When Ga7As4Sb3 [R3m] (at a pressure of 2 GPa) is calculated with DFT (r2SCAN), the lowest optical phonon frequency at Γ (imaginary shown as negative) is 30.98 cm-1.